DFT results

Formula	Space group	Theory	Result
ZnGa₂GeO₆	No. 146	a calculation of effective masses (r2SCAN on HSE06's structure, without spin-orbit coupling)	effective hole mass mh* along the direction of smallest mass 2.73 m_e; largest principal effective mass of holes 4.53 m_e; energy separation between the highest and second-highest valence bands at the VBM k-point 0.12 eV; closest approach in energy of the next band to the lowest conduction band in the vicinity of the CBM 3.84 eV; minimum VB1–VB2 splitting over states near the VBM 0.00 eV
GaSiS	No. 166	a calculation of effective masses (r2SCAN on HSE06's structure, without spin-orbit coupling)	effective hole mass mh* along the direction of smallest mass 0.32 m_e; energy separation between the highest and second-highest valence bands at the VBM k-point 0.00 eV; closest approach in energy of the next band to the lowest conduction band in the vicinity of the CBM 0.94 eV; minimum VB1–VB2 splitting over states near the VBM 0.00 eV; energy separation between the CBM and the opposite-spin conduction band edge 0.00 eV; splitting between the spin-up and spin-down valence band maxima 0.00 eV
Y3InSb4O16	P2/c	a calculation of effective masses (r2SCAN on HSE06's structure, without spin-orbit coupling)	effective hole mass mh* along the direction of smallest mass 5.19 m_e; energy separation between the highest and second-highest valence bands at the VBM k-point 0.06 eV; closest approach in energy of the next band to the lowest conduction band in the vicinity of the CBM 0.91 eV; minimum VB1–VB2 splitting over states near the VBM 0.00 eV; energy separation between the CBM and the opposite-spin conduction band edge 0.00 eV; splitting between the spin-up and spin-down valence band maxima 0.00 eV
Li2Mg4O5	P-3m1	a calculation of effective masses (r2SCAN on HSE06's structure, without spin-orbit coupling)	effective hole mass mh* along the direction of smallest mass 2.67 m_e; largest principal effective mass of holes 4.05 m_e; energy separation between the highest and second-highest valence bands at the VBM k-point 0.00 eV; closest approach in energy of the next band to the lowest conduction band in the vicinity of the CBM 1.15 eV; minimum VB1–VB2 splitting over states near the VBM 0.00 eV
Al₂CTe	No. 122	a calculation of effective masses (r2SCAN on HSE06's structure, without spin-orbit coupling)	effective hole mass mh* along the direction of smallest mass 0.65 m_e; largest principal effective mass of holes 0.85 m_e; energy separation between the highest and second-highest valence bands at the VBM k-point 0.08 eV; closest approach in energy of the next band to the lowest conduction band in the vicinity of the CBM 1.01 eV; min[E_VB1(k) − E_VB2(k)] for the top two valence bands near the VBM (r2SCAN) 0.01 eV